Computed values

| Crystal | Symmetry | System | Functional | Result |
|---|---|---|---|---|
| CaAg3Al5 | Cmcm | - | DFT-r2SCAN | electrons per atom (filled shells, Ag 4d) 9.7; band centre from the Fermi level (filled shells, Ag 4d) -5.98 eV; electrons per atom (filled shells, Al 3p) 2.5; band centre from the Fermi level (filled shells, Al 3p) -3.49 eV |
| Li$_2$MnSiO$_4$ | Pc, no. 7 | for T = 300 K | r2SCAN+U | frequency below which heat is carried (50%) 69 cm-1; frequency below which heat is carried (90%) 126 cm-1 |
| Mg$_6$Se$_5$S | C2/m, no. 12 | substitutional vanadium on the Mg site, 4i position, fractional coordinates 0.26, 0, 0.75 | r2SCAN with HSE06 band edges | transition level above valence band (+2/+1) 0.16 eV; transition level below conduction band (+2/+1) 2.62 eV; transition level above valence band (+1/0) 1.01 eV; transition level below conduction band (+1/0) 1.77 eV |
| Ba$_2$CaAl$_2$P$_4$ | C2/m, no. 12 | - | r2SCAN+rVV10 | elastic constant (C11) 90.5 GPa; elastic constant (C12) 24.3 GPa; elastic constant (C13) 26.6 GPa; elastic constant (C22) 117 GPa; elastic constant (C23) 31.4 GPa; elastic constant (C33) 105 GPa |